First-principles data

derived from AMSET without the carriers' screening of phonons (r2SCAN's bands fitted to HSE06's, with spin-orbit coupling), and from the phonons' Boltzmann equation (r2SCAN+rVV10) predicts that CdI (P63/mmc) (temperature: 300) has a peak figure of merit with holes at 600 K for the lattice scaled from 300 K of 0.4.